SevenNet-0 (machine-learned potential) gives In2GaSb3 (Imm2) a cell volume (Z = 2) of 411.9 Å³.

r2SCAN predicts that low-temperature monoclinic barium bismuth oxide (P2_1/c) has a cell volume (Z = 4) of 331.4 Å³.

r2SCAN predicts that ZnInNO (Pca2_1) has a cell volume (Z = 4) of 218.8 Å³.

PBEsol predicts that Ba2ZnCd3O6 (C2) has a cell volume of 362.4 Å³ and a number of formula units Z of 2.

PET-OMat-S+D3(BJ) (machine-learned potential) predicts that parascandolaite (potassium trifluoromagnesate) has a cell volume of 64.75 Å³, a number of formula units Z of 1 and a volume per atom of 12.95 Å³.

rSCAN predicts that Mg2ZrSnO6 (Fm-3m) has a cell volume (Z = 4) of 522.7 Å³.

r²SCAN+rVV10 predicts that NiSnBi (R-3m) has a cell volume (hexagonal axes) of 410.2 Å³ and a number of formula units Z of 6.

r²SCAN+D3(BJ) predicts that HfTaSnSe6 (Cm) has a cell volume (18 atoms) of 447.6 Å³.

r2SCAN predicts that Ru2Pt (P-3m1) has a cell volume (Z = 1) of 42.45 Å³ and a volume per atom of 14.15 Å³.

PET-MAD-S 1.6+D3(BJ) (machine-learned potential) gives Al4TeSe2S (P3m1) a cell volume of 203.3 Å³ and a number of formula units Z of 1.

PBEsol gives zinc-blende indium monoantimonide a cell volume of 274.1 Å³ and a number of atoms in the cell of 8.

SevenNet-0 (machine-learned potential) gives Al3BSb4 (P-43m) a cell volume of 213.6 Å³, a number of atoms in the cell of 8 and a volume per atom of 26.69 Å³.

MACE-MPA-0 (machine-learned potential) predicts that W2Au10Zn3Pd (Amm2) has a cell volume of 543.1 Å³ and a number of formula units Z of 2.

r2SCAN gives melilite-type dibarium magnesium disilicate a cell volume (24 atoms) of 365.5 Å³.

r²SCAN+rVV10 predicts that CrNbSe4S (P21/m) has a cell volume (14 atoms) of 293.7 Å³.

PET-OMAD-S (machine-learned potential) gives chalcopyrite LiInSe2 (I-42d) a cell volume (Z = 4) of 413.3 Å³ and a volume per atom of 25.83 Å³.

r²SCAN+rVV10 gives Pb3CdI8 (P3m1) a cell volume of 505.1 Å³ and a number of atoms in the cell of 12.

SevenNet-l3i5 (machine-learned potential) gives SnSiO4 (C222_1) a cell volume of 420.1 Å³, a number of formula units Z of 4 and a volume per atom of 17.50 Å³.

PBE gives PbGe (F-43m) a cell volume of 267.6 Å³ and a number of formula units Z of 4.

PBE gives B2 NiZn a cell volume of 24.21 Å³, a number of atoms in the cell of 2 and a volume per atom of 12.10 Å³.

HSE06 gives Cs2MoF5 (P4/mmm) (remark: not the ground state) a cell volume (Z = 1) of 190.1 Å³ and a volume per atom of 23.77 Å³.

r²SCAN+rVV10 predicts that KBa7Fe3GeS16 (Pm) has a cell volume (Z = 1) of 723.0 Å³.

CHGNet 0.3.0 (machine-learned potential) gives MnFe3Ni4 (P2/m) a cell volume of 90.10 Å³ and a number of atoms in the cell of 8.

r2SCAN gives MgIn2SnAs4 (C2) a cell volume (16 atoms) of 448.3 Å³ and a volume per atom of 28.02 Å³.